Sr4Bi2S in Cmce, orthorhombic, conduction-band electrons | HSE06 with spin–orbit coupling | S at carrier concentration 1e+18 cm⁻³ and T = 900 K -344 μV K⁻¹ | S at carrier concentration 1e+19 cm⁻³ and T = 900 K -196 μV K⁻¹ | S at carrier concentration 1e+20 cm⁻³ and T = 900 K -99 μV K⁻¹
Mg2Pb2SnS5 in R3m, +2.4% uniaxial strain along [0001], other dimensions held | HISS | calculated energy gap 0.9 eV